DFT results

CuMn2(AsO4)2 (space group P-1) was studied in r²SCAN+U, where its gap slope with pressure equals -39.7 meV/GPa, its calculated gap slope with log volume equals 2.32 eV, its calculated least direct gap slope with log volume equals 2.24 eV, its log moment slope with log volume equals 0.07 and its hydrostatic bulk modulus equals 58.3 GPa.
Tl3Pb2NbS6 (space group C2/m) was studied in r²SCAN+rVV10 shifted to the HSE06 gap, where its refractive index at 589 nm (at 35° from a) equals 3.74, its refractive index at 589 nm (along b) equals 3.86 and its refractive index at 589 nm (at 17° from c) equals 4.02.
Within WC, PtNiGeSi (space group Pmm2) (under an applied pressure of 5 GPa) is found to have a density of states within about 0.2 eV of the Fermi level of 0.241 states/eV per atom and a mean Fermi velocity of 6.184 10⁵ m/s.
The (11-20) surface of PbS (space group P63/mmc) (10.2 Å film) was studied in MACE-MPA-0 (machine-learned potential), where its surface energy equals 0.34 J/m2.
BaSr4Pd2 (space group Ima2) was studied in DFT-r2SCAN, where its nearest neighbours (Sr–Pd) equals 3.00 Å and its nearest neighbours (Ba–Pd) equals 3.23 Å.
Within r²SCAN + spin-orbit coupling, Ba3Ti2VO8 (space group P-3m1) is found to have an orbital moments (spins along a, V) of -0.026 μB.
Within DFT-r2SCAN, DyRh2B2C (space group I4/mmm) is found to have a field gradient Vzz (Rh) of 12.8 ×10²¹ V/m², a field gradient's asymmetry (Rh) of 0.00, a field gradient Vzz (B) of -1.47 ×10²¹ V/m², a field gradient's asymmetry (B) of 0.00, a quadrupole coupling size (B) of 1.45 MHz and a highest NQR line (B) of 0.724 MHz.
Hf2CoAl3 (space group R-3m) was studied in DFT-r2SCAN, where its bulk modulus equals 135 GPa.